Sr2CuO2I (R-3m), -1.6% (0001) biaxial strain by r2SCAN meta-GGA => calculated minimum direct energy gap 2.873 eV
tetrachlorosilane (I-43m), at 1 gigapascals by HSE06+D3 => calculated minimum direct energy gap 7.497 eV, direction-averaged hole mass mh (harmonic mean) 1.818 m_0, median of the energy distribution of optical transitions 12.02 eV
BeO (F-43m), +2% biaxial strain in the (110) plane by DD-RSH-CAM => calculated minimum direct energy gap 11.12 eV [measured: unstrained BeO (P63mc): band gap 10.6 eV]
Fr5HF4 (I4/m) by TASK => calculated minimum direct energy gap 5.654 eV
CdHg3Zn4Se8 (P3m1) by HSE06 hybrid DFT => calculated minimum direct energy gap 0.687 eV
caesium trifluoride (R-3m) by HSE06 hybrid DFT => calculated minimum direct energy gap 4.458 eV
MgLa2SnO6 (R-3) by AM05 => calculated minimum direct energy gap 4.201 eV
Li8TiSnO8 (Amm2) by HSE06 hybrid DFT => calculated minimum direct energy gap 5.285 eV
BaScGeF (P4/nmm) by HSE06 hybrid DFT => calculated minimum direct energy gap 1.430 eV
InGaPSb (Pmm2) by HSE06 hybrid DFT => calculated minimum direct energy gap 0.547 eV
RbO2Cl (Cmcm) by MVS => calculated minimum direct energy gap 3.570 eV
B2S2O9 (C2) by rVV10 => calculated minimum direct energy gap 6.531 eV
AlPSe (P2_1/m) by MS2 => calculated minimum direct energy gap 1.289 eV
YAsO3 (R3m) by DD-RSH-CAM+SOC => calculated minimum direct energy gap 7.227 eV
Pb2HfGeN4 (Cm) by HSE06 hybrid DFT => calculated minimum direct energy gap 3.169 eV, direction-averaged hole mass mh (harmonic mean) 0.754 m_0
wurtzite aluminium phosphide, biaxially strained by +1.6% in the (0001) plane, cell otherwise fixed by r2SCAN meta-GGA => calculated minimum direct energy gap 2.687 eV [measured: unstrained AlP (phase not stated): smallest direct gap 3.62 eV (77 K)]
Al5As4Sb (I-4m2) by HSE12 => calculated minimum direct energy gap 2.065 eV
chalcopyrite copper indium ditelluride, biaxially strained by +2% in the (001) plane, cell otherwise fixed by r2SCAN0 => calculated minimum direct energy gap 1.709 eV [measured: unstrained CuInTe2 (chalcopyrite, I-42d): band gap 0.95 eV (298 K)]
SiGe3N4O2 (P1), biaxially strained by +4.5% in the (001) plane, cell otherwise fixed by evGW@r2SCAN => calculated minimum direct energy gap 5.262 eV
Cs2Na2ZrS3Se (P1) by r2SCAN meta-GGA => calculated minimum direct energy gap 3.591 eV
RaSrBr4 (R-3m), biaxially strained by +3% in the (0001) plane, cell otherwise fixed by DFT-LDA => calculated minimum direct energy gap 3.827 eV
GeSi5 (P3m1), ε_[11-20] = -1.2%, uniaxial by GW (G0W0@PBEsol) => calculated minimum direct energy gap 1.390 eV
CuAg3Si2Se6 (P1), at 4 gigapascals by HSE06 hybrid DFT => calculated minimum direct energy gap 1.318 eV
B2PSb (R3m), +0.5% uniaxial strain along [0001] by HSE06 hybrid DFT => calculated minimum direct energy gap 1.737 eV
In4Al3As4P3 (R3m), at 6 gigapascals by HSE06 hybrid DFT => calculated minimum direct energy gap 1.632 eV
GeSi7 (P-4m2) by PBEsol0 => calculated minimum direct energy gap 1.889 eV
BiSb3S4Te2 (Cm), +2% uniaxial strain along [010], other dimensions held by HSE06+D3(BJ) => calculated minimum direct energy gap 0.948 eV
bismuth oxytelluride (I4/mmm) by HSE06 hybrid DFT => calculated minimum direct energy gap 1.674 eV
In2SeS (P21/m) by r2SCAN+D3(BJ) => calculated minimum direct energy gap 1.007 eV
CdBeSeTe (R3m) by evGW@r2SCAN => calculated minimum direct energy gap 1.703 eV
Li2InGaSe4 (I-4), at 8 gigapascals by rMGGAC => calculated minimum direct energy gap 3.638 eV
Na2ZnGeS3Te (Cm) by r2SCAN+SOC => calculated minimum direct energy gap 1.239 eV